DFT results

At the PET-OMat-S (machine-learned potential) level, Sn₂Cd₃S₃Se₂ (R3m, #160) (remark: without LO-TO splitting) shows a highest zone-center phonon frequency of 260 cm-1. According to hybrid DFT (HSE06), BaSrCdAs₂ (Cmc2₁, #36) (remark: without LO-TO splitting) has a highest zone-center phonon frequency of 175 cm-1. According to DFT (PBEsol), SrZnAs (C2/m, #12) (keeping the SrZnP lattice) (remark: without LO-TO splitting) has a highest zone-center phonon frequency of 215 cm-1.